First-principles data

crystal & symmetry & system & theory & γ [mJ/(mol K²)] \\
\hline
trigonal KCrTeO6 & P312 & at a pressure of 5 GPa & PBEsol+DMFT & 42.822 \\
orthorhombic Fe3In2B2 & Cmmm & - & PBEsol+DMFT & 50.750 \\
VGaS2 & R-3m & - & PBEsol+DMFT & 6.712 \\
CoV & Pm-3m & - & PBEsol+DMFT & 29.22 \\
CrPt & Pmma & on the lattice of VPt & PBEsol+DMFT & 16.710 \\
rhombohedral ScHf2Fe9 & R-3m & under biaxial strain of +4.5% in the (0001) plane & PBEsol+DMFT & 185.2 \\
hexagonal Ni2SnTe2 & P63/mmc & 2D sheet, number of layers: 1 & PBEsol+DMFT & 6.005 \\
CaPdZnGa2 & I-4m2 & - & PBEsol+DMFT & 5.485 \\